- Ac2HfN2S2 (space group I4/mmm), +3% uniaxial strain along [001]: MN15-L electron effective mass 0.41 mₑ
- β-Mg2P2O7 (space group C2/m): r²SCAN electron effective mass 0.48 mₑ
- Ba1 Cu2 Se4 Sn1 (space group Ama2): r²SCAN+rVV10 electron effective mass 0.20 mₑ
- Ag2 Bi1 In1 S4 (space group Pmn2₁): r²SCAN+rVV10 electron effective mass 0.48 mₑ
- As1 Ba1 Cu1 (space group P6₃/mmc): HSE06+SOC electron effective mass 0.40 mₑ
- ordered Cs₁.₅Li₀.₅MgBr₄ (space group P-3m1): r²SCAN+rVV10 electron effective mass 0.37 mₑ
- C₁₀H₁₂O₄ (space group P2₁): r²SCAN+rVV10 electron effective mass 31.00 mₑ
- Hf2 N4 Zr1 (space group C2/m): r²SCAN electron effective mass 0.60 mₑ
- Al1 Mg2 N4 Sb1 (space group Pmn2₁), +0.75% [001] uniaxial strain: HSE06 electron effective mass 0.25 mₑ
- K2ScInI4Br2 (space group P-1): r²SCAN-L (remark: doubtful) electron effective mass 1.29 mₑ
- B2 NaCl (space group Pm-3m): r²SCAN electron effective mass 0.39 mₑ
- C₂₄H₂₈F₁₀N₂O₆ (space group P-1): r²SCAN+rVV10 electron effective mass 2.00 mₑ
- B15 Ca1 Gd2 K7 O30 (space group R32): r²SCAN electron effective mass 0.66 mₑ
- Co1 In1 Te3 Ti1 (space group P2₁/m): r²SCAN+rVV10 electron effective mass 2.30 mₑ
- K2Ce2CoO6 (space group C2/m): r²SCAN+U electron effective mass 25.00 mₑ
- Sr4Te3S (space group Pm-3m): r²SCAN electron effective mass 0.36 mₑ
- Mg3 O6 Te1 (space group R-3): r²SCAN electron effective mass 0.46 mₑ
- NaTl(SeO4)2 (space group C2/m): r²SCAN electron effective mass 0.59 mₑ
- I1 La1 O4 Y2 (space group P4/mmm): mBEEF electron effective mass 0.81 mₑ
- ordered K₀.₅Na₀.₅InBr₂ (space group P2/m): r²SCAN+rVV10 electron effective mass 0.66 mₑ
- Cd1 Pb4 Se2 Te3 (space group R3m): rev-vdW-DF2 electron effective mass 0.17 mₑ
- Pb2 S6 Ta1 Tl3 (space group C2/m): r²SCAN+rVV10 electron effective mass 1.30 mₑ
- Mn4 Ni2 O12 Zn3 (space group C2/c): r²SCAN+U electron effective mass 0.59 mₑ
- Ag1 Co2 F8 Zn1 (space group Cmmm): r²SCAN+U electron effective mass 16.00 mₑ
- Al3 Cu1 P2 Se2 (space group P-4m2): r²SCAN+rVV10 electron effective mass 0.45 mₑ
- F6 Pb1 Sr1 (space group Fm-3m): r²SCAN+SOC electron effective mass 0.99 mₑ
- F5 O2 Pb1 (space group P-1): r²SCAN+rVV10 electron effective mass 16.00 mₑ
- CsMgAsO₄·6H₂O (space group F-43m): r²SCAN electron effective mass 0.52 mₑ
- Br2 Ce2 Si1 (space group R-3m): r²SCAN+rVV10 electron effective mass 0.54 mₑ
- r-BN (space group R3m), P = 6 GPa: HSE06 electron effective mass 0.43 mₑ
- Cl1 F2 H3 K6 (space group C2/m): r²SCAN electron effective mass 0.58 mₑ
- B1 Ga1 N1 P1 (space group P3m1): optB88-vdW electron effective mass 0.24 mₑ